crystal	symmetry	theory	unit cell volume [Å³]	number of atoms in the cell	volume per atom [Å³]
Al3 Cu1 Y1	I4mm	r²SCAN	180.7	10	18.07